* rhombohedral SrPu(BO<sub>3</sub>)<sub>2</sub> in R-3, rhombohedral: r²SCAN E<sub>hull</sub> 53 meV atom⁻¹, energy of cohesion 6.51 eV atom⁻¹, theoretical density 5.63 g cm⁻³, energy of formation including the spin-orbit interaction -3.084 eV atom⁻¹
* KMnAs in P4/nmm: r2SCAN+rVV10 E<sub>hull</sub> 0.0 meV atom⁻¹, energy of cohesion 3.17 eV atom⁻¹, theoretical density 3.86 g cm⁻³